Computed values

At the optPBE-vdW level, a neutral Sb-on-As antisite in Sb3AsTe3 in C2/m (42-atom cell) shows a DOS within ~0.4 eV of E_F of 0.181 states/eV per atom. At the HSE06 hybrid DFT level, Sc4As2PSe in P4/mmm shows a DOS within ~0.4 eV of E_F of 0.189 states/eV per atom, a polycrystalline shear modulus in the Voigt-Reuss-Hill approximation of 66.34 GPa, an E_Hill of 162.1 GPa, an ω_max(Γ) of the simulation cell of 286.9 cm⁻¹, a mixing energy relative to Sc4As3Se and Sc4P3Se in the Pm-3m structure of 6.308 meV atom⁻¹ and a Poisson's ratio ν_H in the Hill approximation of 0.221. According to r2SCAN+D3(BJ)+SOC, HfAu4Zn in P-1 has a DOS within ~0.4 eV of E_F of 0.297 states/eV per atom. According to OFR2, YHfIr2 in P4/mmm has a DOS within ~0.4 eV of E_F of 0.645 states/eV per atom. According to MS1, Mg2B3 in C2/m has a DOS within ~0.4 eV of E_F of 0.353 states/eV per atom. At the DFT-LDA level, a neutral Cu vacancy (V_Cu) (site 1 of 2) in TiCu6Al6 in C2/m (26-atom cell) shows a DOS within ~0.4 eV of E_F of 0.351 states/eV per atom. According to DFT-LDA, TiSn3SSe7 in Pm (-1.6% biaxial strain in the (001) plane) has a DOS within ~0.4 eV of E_F of 0.306 states/eV per atom. At the r2SCAN+D3(BJ)-ATM level, NbWMo2Te8 in Pm shows a DOS within ~0.4 eV of E_F of 0.327 states/eV per atom. According to LDA+SOC, UPd2Si2 in I4/mmm (+2.4% biaxial strain in the (001) plane) has a DOS within ~0.4 eV of E_F of 1.415 states/eV per atom, a maximum local spin moment of 1.440 μ_B and a magnitude of the largest atomic orbital magnetic moment of 2.546 μ_B. Experiment gives unstrained UPd2Si2 (ThCr2Si2 type, I4/mmm) an ordered moment of 2 μB (for U). According to DFT (PBEsol), ZrVCuAgGa4 in Pmm2 has a DOS within ~0.4 eV of E_F of 0.622 states/eV per atom and a mixing energy relative to ZrVCu2Ga4 and ZrVAg2Ga4 in the P4mm structure of 16.95 meV atom⁻¹. At the TM level, CrRh2Pb in I4/mmm shows a DOS within ~0.4 eV of E_F of 0.563 states/eV per atom and a maximum local spin moment of 2.993 μ_B. According to DFT (PBEsol), a neutral W self-interstitial (W_i) in Ba2WInO6 in Fm-3m (30-atom cell) has a DOS within ~0.4 eV of E_F of 0.413 states/eV per atom. At the r2SCAN meta-GGA level, Na on the Zr site (Na_Zr) in ZrRu3C in Pm-3m (1 in 8) shows a DOS within ~0.4 eV of E_F of 0.360 states/eV per atom. According to r2SCAN-L, MgCoB in P4/nmm has a DOS within ~0.4 eV of E_F of 0.266 states/eV per atom. At the SCAN level, Ca3W2N6 in I4/mmm shows a DOS within ~0.4 eV of E_F of 0.082 states/eV per atom. At the r2SCAN meta-GGA level, Au on the Al site (Au_Al) (site 4 of 4) in Mo3Al8 in C2/m (1 in 24) shows a DOS within ~0.4 eV of E_F of 0.287 states/eV per atom. At the r2SCAN meta-GGA level, S on the P site (S_P) (8-fold site) in Zr3Pd4P4 in Immm (1 in 12) shows a DOS within ~0.4 eV of E_F of 0.373 states/eV per atom. At the DFT (PBEsol) level, a neutral Rh-on-Ge antisite in CaRh2GaGe in I4mm (25-atom cell) shows a DOS within ~0.4 eV of E_F of 0.474 states/eV per atom. At the r2SCAN+rVV10 level, a neutral Al vacancy in Fe4AlSi3 in P4/mmm (32-atom cell) shows a DOS within ~0.4 eV of E_F of 0.663 states/eV per atom. At the AM05 level, Ag on the Rh site (Ag_Rh) in ScRhPtSn in I-4m2 (1 in 8) shows a DOS within ~0.4 eV of E_F of 0.537 states/eV per atom. At the DFT (PBEsol) level, Cl on the S site (Cl_S) in La8P3NS3 in R-3m (1 in 6) shows a DOS within ~0.4 eV of E_F of 0.611 states/eV per atom. At the DFT (PBEsol) level, Mn6Co5Ge in Cmmm shows a DOS within ~0.4 eV of E_F of 0.726 states/eV per atom, a spin polarization near E_F of 55.35 %, a polycrystalline shear modulus in the Voigt-Reuss-Hill approximation of 105.5 GPa, an E_Hill of 270.1 GPa, a maximum local spin moment of 2.861 μ_B and a Poisson's ratio ν_H in the Hill approximation of 0.280. According to BLYP, Ta on the vanadium site (Ta_V) (site 2 of 3) in V5Mn6Ga in C2/m (1 in 10) (remark: doubtful) has a DOS within ~0.4 eV of E_F of 0.766 states/eV per atom, a spin polarization near E_F of -21.73 %, a total spin magnetic moment of the cell of 4.784 μ_B and a maximum local spin moment of 1.571 μ_B. According to LDA+U, Sr5CaMg2Ag4 in I4/mmm has a DOS within ~0.4 eV of E_F of 0.764 states/eV per atom.